C8H16CuIN2 (C2221) by r2SCAN+rVV10 => density 2.01 g/cm³
tetragonal Ni12Mn3Ge (P4/mmm) by DFT-r2SCAN => mean Bader basin volume (Mn) 10.1 Å³, mean Bader basin volume (Ni) 11.3 Å³, mean Bader basin volume (Ge) 12.4 Å³
orthorhombic La4OS4Cl2 (Cmc21) by DFT-r2SCAN => volume 24.3 Å³/atom
triclinic C14H11LiO4 (P-1) by DFT-HSE06 => calculated least direct gap 4.47 eV, calculated band gap with spin-orbit coupling 4.44 eV
orthorhombic GaPt2CaSr (Imm2), ε_biax = -1.5% in the (010) plane, all other strains zero by DFT (LDA) => density of states within about 0.2 eV of the Fermi level 0.397 states/eV per atom
tetragonal Ir3RhCa2As4 (P-4m2) by DFT-r2SCAN => plasma frequency 3.62 eV, rms Fermi velocity 4.65 ×10⁵ m/s, resistivity times mean free path 19.2 ×10⁻¹⁶ Ω m², lowest plasma frequency 1.53 eV, highest plasma frequency 4.30 eV, resistivity times mean free path along best axis 13.7 ×10⁻¹⁶ Ω m²
tetragonal Ni12SiSb3 (P4/mmm) by DFT-r2SCAN => formation energy -0.16 eV/atom
W2FePt (P4/mmm) by DFT-r2SCAN (remark: metallic, and in good metals electrons carry most of the heat) => bulk over shear modulus 2.21, longitudinal sound speed 4.97 km/s, transverse sound speed 2.64 km/s, mean sound speed 2.95 km/s, Debye temperature 359 K, minimum lattice thermal conductivity 0.96 W/(m K)
rhombohedral ordered CaMg1.5Zn0.5 (R-3m) by DFT-r2SCAN => permittivity at 633 nm (ε1) -16, permittivity at 633 nm (ε2) 5.9
a-Zn0.74Sn0.14Mg0.12O1.14 by r2SCAN+rVV10 (remark: a learned potential made the glass) => density 5.562 g/cm³, Young's modulus 107.118 GPa, mean coordination of the cations 4.480, mean bond length 2.004 Å, formation energy -1.738 eV/atom
4H-SiC–amorphous Zr0.1Ge0.9O2 interface by DFT-r2SCAN (remark: a learned potential made the glass) => insulator density 3.614 g/cm³, insulator's optical permittivity 2.650
CdGa4As4Se (R3m), holes by HSE06+SOC => Seebeck coefficient at 300 K (doping 1e+18 per cm³) 373 μV/K, Seebeck coefficient at 300 K (doping 1e+19 per cm³) 196 μV/K, Seebeck coefficient at 300 K (doping 1e+20 per cm³) 84 μV/K, Seebeck coefficient at 300 K (doping 1e+21 per cm³) 38 μV/K
B2 ZnSc (Pm-3m) by DFT-r2SCAN => reflectance (450 nm) 46 %, reflectance (550 nm) 48 %, reflectance (633 nm) 50 %, reflectance (650 nm) 50 %
trigonal Sn3In3Au4 (P3m1), point defect Ag(Au) (site 1 of 4), 1 out of 12 by DFT-r2SCAN => density of states within about 0.4 eV of the Fermi level 0.349 states/eV per atom
monoclinic Pt5Ge (C2/m) by DFT-r2SCAN (remark: metallic, and in good metals electrons carry most of the heat) => bulk over shear modulus 8.39, longitudinal sound speed 3.73 km/s, transverse sound speed 1.20 km/s, mean sound speed 1.36 km/s, Debye temperature 163 K, minimum lattice thermal conductivity 0.55 W/(m K)
tetragonal Sn2PtSrSi (I4mm) by HSE12s => lowest optical phonon at the zone centre (negative if imaginary) 87.15 cm⁻¹
AlMn2O6, slab model of the (10-10) surface, approximately 8 Å thick, indexed in the ordered unit cell, with Cr on the outermost Mn sites by DFT-r2SCAN (remark: doubtful) => electron affinity 6.47 eV
triclinic C24H32N2NiO10 (P-1) by r2SCAN+rVV10 shifted to the HSE06 gap => refractive index at 589 nm (at 49° from c) 1.51, refractive index at 589 nm (at 27° from b) 1.81, refractive index at 589 nm (at 41° from c) 1.97
ZnS/ZnSe on ZnS0.5Se0.5(110) by HSE06+SOC => electron barrier from the first layer into the second 0.0406 eV, hole barrier from the first layer into the second -0.761 eV, calculated first layer's gap 3.05 eV, calculated second layer's gap 2.33 eV
kesterite ZnCu2GeTe4, ε_biax = -1.5% in the (001) plane, all other strains zero by DFT-PBEsol (remark: without LO-TO splitting) => highest zone-center phonon 221 cm-1
hexagonal In3Hg2AuLi3 (P-62m) by DFT-r2SCAN => nearest neighbours (Au–In) 2.84 Å, nearest neighbours (Hg–In) 2.87 Å, nearest neighbours (Li–Au) 2.96 Å
monoclinic Cu2Pb2Cl7 (C2/m) by r2SCAN+U+rVV10 => mean Bader charge (Pb) 1.36 e, mean Bader charge (Cu) 0.85 e, mean Bader charge (Cl) -0.63 e
orthorhombic Zn5Ir6Ge (Cmmm) by DFT-r2SCAN (remark: metallic, and in good metals electrons carry most of the heat) => bulk over shear modulus 2.35, longitudinal sound speed 4.83 km/s, transverse sound speed 2.52 km/s, mean sound speed 2.82 km/s, Debye temperature 351 K, minimum lattice thermal conductivity 0.96 W/(m K)
rhombohedral WNa3O3F3 (R3) by DFT-HSE06 => calculated least direct gap 6.38 eV, calculated band gap with spin-orbit coupling 6.12 eV, calculated least direct gap with spin-orbit coupling 6.28 eV